Calculated properties

r²SCAN+D3(BJ) predicts that MgMn2O8 (P-3m1) has a volume of the unit cell of 147.5 Å³, a number of atoms in the cell of 11 and a volume per atom of 13.41 Å³.

r²SCAN0 gives Bi6Cu3S10I (Pnma, No. 62) a volume of the unit cell (Z = 4) of 1930 Å³ and a volume per atom of 24.12 Å³.

DFT-LDA gives MgNbCo2 (Fm-3m, No. 225) (remark: doubtful) a volume of the unit cell of 205.2 Å³ and a number of formula units Z of 4.

r²SCAN+rVV10 predicts that La3ScAs4 (P63/mmc) has a volume of the unit cell (Z = 2) of 437.0 Å³.